Calculations on Mg₂RuH₄ in Cmcm with DFT-r2SCAN yield an rms displacement u_rms of H along [100] at T = 298 K of 0.156 angstrom, a root-mean-square displacement of hydrogen atoms along b at 298 K of 0.152 angstrom and a square root of the c-axis mean-square displacement (MSD) of H at 298 K of 0.187 angstrom.
With DFT-r2SCAN, we obtain for CsGdP₄O₁₂ in P2₁/c an rms displacement u_rms of Cs along [100] at T = 298 K of 0.141 angstrom, a root-mean-square displacement of cesium atoms along b at 298 K of 0.146 angstrom, a square root of the c-axis mean-square displacement (MSD) of Cs at 298 K of 0.117 angstrom, an rms displacement u_rms of Gd along [100] at T = 298 K of 0.072 angstrom, a root-mean-square displacement of gadolinium atoms along b at 298 K of 0.070 angstrom and a square root of the c-axis mean-square displacement (MSD) of Gd at 298 K of 0.072 angstrom.
With DFT-r2SCAN, we obtain for FeAsP in P2₁/c an rms displacement u_rms of Fe along [100] at T = 298 K of 0.050 angstrom, a root-mean-square displacement of iron atoms along b at 298 K of 0.051 angstrom, a square root of the c-axis mean-square displacement (MSD) of Fe at 298 K of 0.051 angstrom, an rms displacement u_rms of As along [100] at T = 298 K of 0.061 angstrom, a root-mean-square displacement of arsenic atoms along b at 298 K of 0.055 angstrom and a square root of the c-axis mean-square displacement (MSD) of As at 298 K of 0.054 angstrom.
Calculations on MnSnTeO₆ in P321 with r2SCAN+U yield a square root of the c-axis mean-square displacement (MSD) of Mn at 298 K of 0.075 angstrom, a root-mean-square displacement of manganese perpendicular to the c axis at 298 K of 0.078 angstrom, a square root of the c-axis mean-square displacement (MSD) of Sn at 298 K of 0.064 angstrom, a root-mean-square displacement of tin perpendicular to the c axis at 298 K of 0.058 angstrom, a square root of the c-axis mean-square displacement (MSD) of Te at 298 K of 0.062 angstrom and a root-mean-square displacement of tellurium perpendicular to the c axis at 298 K of 0.054 angstrom.
Calculations on CaZrV2O8 in I-4m2 with DFT-r2SCAN yield a square root of the c-axis mean-square displacement (MSD) of Ca at 298 K of 0.072 angstrom, a root-mean-square displacement of calcium perpendicular to the c axis at 298 K of 0.076 angstrom, a square root of the c-axis mean-square displacement (MSD) of Zr at 298 K of 0.060 angstrom, a root-mean-square displacement of zirconium perpendicular to the c axis at 298 K of 0.071 angstrom, a square root of the c-axis mean-square displacement (MSD) of V at 298 K of 0.059 angstrom and a root-mean-square displacement of vanadium perpendicular to the c axis at 298 K of 0.070 angstrom.
With DFT-r2SCAN, we obtain for Sr₃MgGe₂O₈ in C2/c an rms displacement u_rms of Sr along [100] at T = 298 K of 0.126 angstrom, a root-mean-square displacement of strontium atoms along b at 298 K of 0.094 angstrom, a square root of the c-axis mean-square displacement (MSD) of Sr at 298 K of 0.090 angstrom, an rms displacement u_rms of Mg along [100] at T = 298 K of 0.073 angstrom, a root-mean-square displacement of magnesium atoms along b at 298 K of 0.080 angstrom and a square root of the c-axis mean-square displacement (MSD) of Mg at 298 K of 0.084 angstrom.
With DFT-r2SCAN, we obtain for Zr₃NiO in Cmcm an rms displacement u_rms of O along [100] at T = 298 K of 0.074 angstrom, a root-mean-square displacement of oxygen atoms along b at 298 K of 0.074 angstrom and a square root of the c-axis mean-square displacement (MSD) of O at 298 K of 0.073 angstrom.
Calculations on Cs2Ag2ThSe4 in C2/m with r2SCAN+rVV10 yield an rms displacement u_rms of Cs along [100] at T = 298 K of 0.137 angstrom, a root-mean-square displacement of cesium atoms along b at 298 K of 0.144 angstrom, a square root of the c-axis mean-square displacement (MSD) of Cs at 298 K of 0.130 angstrom, an rms displacement u_rms of Ag along [100] at T = 298 K of 0.131 angstrom, a root-mean-square displacement of silver atoms along b at 298 K of 0.139 angstrom and a square root of the c-axis mean-square displacement (MSD) of Ag at 298 K of 0.152 angstrom.
With DFT-r2SCAN, we obtain for Y₃Mg₇Ru in P6₃/mmc a square root of the c-axis mean-square displacement (MSD) of Y at 298 K of 0.094 angstrom, a root-mean-square displacement of yttrium perpendicular to the c axis at 298 K of 0.099 angstrom, a square root of the c-axis mean-square displacement (MSD) of Mg at 298 K of 0.124 angstrom, a root-mean-square displacement of magnesium perpendicular to the c axis at 298 K of 0.121 angstrom, a square root of the c-axis mean-square displacement (MSD) of Ru at 298 K of 0.086 angstrom and a root-mean-square displacement of ruthenium perpendicular to the c axis at 298 K of 0.096 angstrom.
Calculations on Sr₂ZnSbN in P2₁/m with r2SCAN+rVV10 yield an rms displacement u_rms of Sb along [100] at T = 298 K of 0.090 angstrom, a root-mean-square displacement of antimony atoms along b at 298 K of 0.082 angstrom, a square root of the c-axis mean-square displacement (MSD) of Sb at 298 K of 0.107 angstrom, an rms displacement u_rms of N along [100] at T = 298 K of 0.088 angstrom, a root-mean-square displacement of nitrogen atoms along b at 298 K of 0.104 angstrom and a square root of the c-axis mean-square displacement (MSD) of N at 298 K of 0.115 angstrom.
Calculations on GaBr₂ in Pnna with r2SCAN+rVV10 yield an rms displacement u_rms of Ga along [100] at T = 298 K of 0.183 angstrom, a root-mean-square displacement of gallium atoms along b at 298 K of 0.208 angstrom, a square root of the c-axis mean-square displacement (MSD) of Ga at 298 K of 0.208 angstrom, an rms displacement u_rms of Br along [100] at T = 298 K of 0.174 angstrom, a root-mean-square displacement of bromine atoms along b at 298 K of 0.189 angstrom and a square root of the c-axis mean-square displacement (MSD) of Br at 298 K of 0.188 angstrom.
With DFT-r2SCAN, we obtain for YbGa₂ in P6₃/mmc a square root of the c-axis mean-square displacement (MSD) of Yb at 298 K of 0.085 angstrom, a root-mean-square displacement of ytterbium perpendicular to the c axis at 298 K of 0.091 angstrom, a square root of the c-axis mean-square displacement (MSD) of Ga at 298 K of 0.107 angstrom and a root-mean-square displacement of gallium perpendicular to the c axis at 298 K of 0.082 angstrom.
With r2SCAN+U, we obtain for ZrTaVO₆ in P4₂nm a square root of the c-axis mean-square displacement (MSD) of O at 298 K of 0.074 angstrom and a root-mean-square displacement of oxygen perpendicular to the c axis at 298 K of 0.080 angstrom.
Calculations on FeGeF₆ in P1̄ with r2SCAN+U yield an rms displacement u_rms of F along [100] at T = 298 K of 0.122 angstrom, a root-mean-square displacement of fluorine atoms along b at 298 K of 0.121 angstrom and a square root of the c-axis mean-square displacement (MSD) of F at 298 K of 0.122 angstrom.
With r2SCAN+rVV10, we obtain for La₂TeS₂ in P3̄m1 a square root of the c-axis mean-square displacement (MSD) of La at 298 K of 0.094 angstrom, a root-mean-square displacement of lanthanum perpendicular to the c axis at 298 K of 0.094 angstrom, a square root of the c-axis mean-square displacement (MSD) of Te at 298 K of 0.092 angstrom, a root-mean-square displacement of tellurium perpendicular to the c axis at 298 K of 0.103 angstrom, a square root of the c-axis mean-square displacement (MSD) of S at 298 K of 0.099 angstrom and a root-mean-square displacement of sulfur perpendicular to the c axis at 298 K of 0.099 angstrom.
With r2SCAN+rVV10, we obtain for Ag2MgSnTe4 in I-42m a square root of the c-axis mean-square displacement (MSD) of Te at 298 K of 0.140 angstrom and a root-mean-square displacement of tellurium perpendicular to the c axis at 298 K of 0.153 angstrom.
Calculations on MgZnSe₂ in Pmn2₁ with r2SCAN+rVV10 yield an rms displacement u_rms of Se along [100] at T = 298 K of 0.111 angstrom, a root-mean-square displacement of selenium atoms along b at 298 K of 0.112 angstrom and a square root of the c-axis mean-square displacement (MSD) of Se at 298 K of 0.112 angstrom.
Calculations on Sr₅P₈ in C2/m with r2SCAN+rVV10 yield an rms displacement u_rms of Sr along [100] at T = 298 K of 0.109 angstrom, a root-mean-square displacement of strontium atoms along b at 298 K of 0.095 angstrom, a square root of the c-axis mean-square displacement (MSD) of Sr at 298 K of 0.111 angstrom, an rms displacement u_rms of P along [100] at T = 298 K of 0.087 angstrom, a root-mean-square displacement of phosphorus atoms along b at 298 K of 0.088 angstrom and a square root of the c-axis mean-square displacement (MSD) of P at 298 K of 0.091 angstrom.
Calculations on ZnInAlTe₂Se₂ in P1 with r2SCAN+rVV10 yield an rms displacement u_rms of Al along [100] at T = 298 K of 0.108 angstrom, a root-mean-square displacement of aluminum atoms along b at 298 K of 0.108 angstrom, a square root of the c-axis mean-square displacement (MSD) of Al at 298 K of 0.108 angstrom, an rms displacement u_rms of Te along [100] at T = 298 K of 0.111 angstrom, a root-mean-square displacement of tellurium atoms along b at 298 K of 0.107 angstrom and a square root of the c-axis mean-square displacement (MSD) of Te at 298 K of 0.110 angstrom.
Calculations on Rb₃AsSe₄ in Pnma with r2SCAN+rVV10 yield an rms displacement u_rms of Rb along [100] at T = 298 K of 0.177 angstrom, a root-mean-square displacement of rubidium atoms along b at 298 K of 0.187 angstrom, a square root of the c-axis mean-square displacement (MSD) of Rb at 298 K of 0.172 angstrom, an rms displacement u_rms of As along [100] at T = 298 K of 0.129 angstrom, a root-mean-square displacement of arsenic atoms along b at 298 K of 0.131 angstrom and a square root of the c-axis mean-square displacement (MSD) of As at 298 K of 0.127 angstrom.
Calculations on Mg₂CdZn₂Te₅ in I4̄m2 with r2SCAN+rVV10 yield a square root of the c-axis mean-square displacement (MSD) of Te at 298 K of 0.119 angstrom and a root-mean-square displacement of tellurium perpendicular to the c axis at 298 K of 0.119 angstrom.
With DFT-r2SCAN, we obtain for Sr₃CuPtO₆ in C2/c an rms displacement u_rms of Pt along [100] at T = 298 K of 0.055 angstrom, a root-mean-square displacement of platinum atoms along b at 298 K of 0.059 angstrom, a square root of the c-axis mean-square displacement (MSD) of Pt at 298 K of 0.054 angstrom, an rms displacement u_rms of O along [100] at T = 298 K of 0.083 angstrom, a root-mean-square displacement of oxygen atoms along b at 298 K of 0.091 angstrom and a square root of the c-axis mean-square displacement (MSD) of O at 298 K of 0.079 angstrom.
With DFT-r2SCAN, we obtain for Ba₃SrMg₂Si₄O₁₄ in Cm an rms displacement u_rms of Ba along [100] at T = 298 K of 0.087 angstrom, a root-mean-square displacement of barium atoms along b at 298 K of 0.084 angstrom, a square root of the c-axis mean-square displacement (MSD) of Ba at 298 K of 0.085 angstrom, an rms displacement u_rms of Sr along [100] at T = 298 K of 0.076 angstrom, a root-mean-square displacement of strontium atoms along b at 298 K of 0.100 angstrom and a square root of the c-axis mean-square displacement (MSD) of Sr at 298 K of 0.086 angstrom.
Calculations on MgBeTe₂ in I4̄2d with r2SCAN+rVV10 yield a square root of the c-axis mean-square displacement (MSD) of Mg at 298 K of 0.130 angstrom, a root-mean-square displacement of magnesium perpendicular to the c axis at 298 K of 0.117 angstrom, a square root of the c-axis mean-square displacement (MSD) of Be at 298 K of 0.114 angstrom, a root-mean-square displacement of beryllium perpendicular to the c axis at 298 K of 0.115 angstrom, a square root of the c-axis mean-square displacement (MSD) of Te at 298 K of 0.106 angstrom and a root-mean-square displacement of tellurium perpendicular to the c axis at 298 K of 0.102 angstrom.